Computed values

r2SCAN+rVV10 run on NiCs₂Sb₂ [Cmcm, orthorhombic], temperature: 300 finished: κL along the highest-κ direction at 300 K (r2SCAN, BTE) = 0.61 W/m-K, average LTC at 300 K excluding isotope scattering, from r2SCAN Boltzmann transport calculations = 0.44 W/m-K, Γ_4ph/Γ_total of heat-carrying phonons at 300 K (r2SCAN, BTE) = 26 %, κ-weighted median phonon MFP (r2SCAN, BTE, 300 K) = 3.9 nm
DFT (r2SCAN) run on orthorhombic antiperovskite Ca₃AsN finished: κL along the highest-κ direction at 300 K (r2SCAN, BTE) = 2.46 W/m-K, κ-weighted median phonon MFP (r2SCAN, BTE, 300 K) = 2.7 nm, average LTC at 300 K excluding isotope scattering, from r2SCAN Boltzmann transport calculations = 2.39 W/m-K, Γ_4ph/Γ_total of heat-carrying phonons at 300 K (r2SCAN, BTE) = 14 %
DFT (r2SCAN) run on MgSrGe₂O₆ [C2/c, monoclinic], temperature: 300 finished: κL along the highest-κ direction at 300 K (r2SCAN, BTE) = 5.78 W/m-K, lowest directional κL at 300 K (r2SCAN) = 4.43 W/m-K, r2SCAN anisotropy ratio (max/min) of the lattice thermal conductivity κL at 300 K = 1.3, average LTC at 300 K excluding isotope scattering, from r2SCAN Boltzmann transport calculations = 5.20 W/m-K, mode-averaged phonon linewidth normalized by frequency at 300 K with the r2SCAN meta-GGA = 1.7 %, relative coherence contribution to the lattice thermal conductivity at 300 K (BTE, r2SCAN) = 8 %
DFT (r2SCAN) run on Ca₃RhC₃N₃ [P6₃/m, hexagonal], temperature: 300 finished: κL along the highest-κ direction at 300 K (r2SCAN, BTE) = 2.65 W/m-K, minimum over directions of the lattice thermal conductivity κl at 300 K from r2SCAN Boltzmann transport = 1.52 W/m-K, lattice thermal conductivity anisotropy ratio κ_max/κ_min at 300 K (BTE, r2SCAN) = 1.74, average LTC at 300 K excluding isotope scattering, from r2SCAN Boltzmann transport calculations = 1.91 W/m-K, mode-averaged phonon linewidth normalized by frequency at 300 K with the r2SCAN meta-GGA = 4.6 %, wave-like tunneling fraction of the lattice thermal conductivity at 300 K calculated with r2SCAN = 18 %
r2SCAN+rVV10 run on Tl₂Ge₂Se₅ [C2/c, monoclinic], temperature: 300 finished: κL along the highest-κ direction at 300 K (r2SCAN, BTE) = 0.32 W/m-K, average LTC at 300 K excluding isotope scattering, from r2SCAN Boltzmann transport calculations = 0.29 W/m-K, Γ_4ph/Γ_total of heat-carrying phonons at 300 K (r2SCAN, BTE) = 18 %, κ-weighted median phonon MFP (r2SCAN, BTE, 300 K) = 17.7 nm
DFT (r2SCAN) run on LiNbO3-type MgTiO3 [R3c], temperature: 300 finished: κL along the highest-κ direction at 300 K (r2SCAN, BTE) = 12.66 W/m-K, minimum over directions of the lattice thermal conductivity κl at 300 K from r2SCAN Boltzmann transport = 12.27 W/m-K, lattice thermal conductivity anisotropy ratio κ_max/κ_min at 300 K (BTE, r2SCAN) = 1.03, average LTC at 300 K excluding isotope scattering, from r2SCAN Boltzmann transport calculations = 12.69 W/m-K, average frequency-normalised phonon linewidth at 300 K (Boltzmann transport, r2SCAN) = 1.3 %, relative coherence contribution to the lattice thermal conductivity at 300 K (BTE, r2SCAN) = 4 %
DFT (r2SCAN) run on Sm2OSeF2 [P63/m] finished: κL along the highest-κ direction at 300 K (r2SCAN, BTE) = 6.39 W/m-K, κ-weighted median phonon MFP (r2SCAN, BTE, 300 K) = 26.2 nm, average LTC at 300 K excluding isotope scattering, from r2SCAN Boltzmann transport calculations = 3.61 W/m-K, Γ_4ph/Γ_total of heat-carrying phonons at 300 K (r2SCAN, BTE) = 4 %
DFT (r2SCAN) run on InScAu₂S₄ [P2/m, monoclinic], temperature: 300 finished: κL along the highest-κ direction at 300 K (r2SCAN, BTE) = 10.18 W/m-K, lowest directional κL at 300 K (r2SCAN) = 3.93 W/m-K, r2SCAN anisotropy ratio (max/min) of the lattice thermal conductivity κL at 300 K = 2.6, average LTC at 300 K excluding isotope scattering, from r2SCAN Boltzmann transport calculations = 6.41 W/m-K, Γ_4ph/Γ_total of heat-carrying phonons at 300 K (r2SCAN, BTE) = 13 %, κ-weighted median phonon MFP (r2SCAN, BTE, 300 K) = 66.6 nm